Calculated properties

## VMo₅ (space group Cmmm)
DFT (r2SCAN) results
permittivity at 633 nm (ε1): -0.63
permittivity at 633 nm (ε2): 29

## Hf₂MoC₃ (space group P3̄m1)
DFT (r2SCAN) results
permittivity at 633 nm (ε1): 1.7
permittivity at 633 nm (ε2): 14

## Fe₂NiRh (space group Cmmm)
DFT (r2SCAN) results
permittivity at 633 nm (ε1): 1.8
permittivity at 633 nm (ε2): 27

## InSn₄ (space group Cmmm)
DFT (r2SCAN) results
permittivity at 633 nm (ε1): -38
permittivity at 633 nm (ε2): 31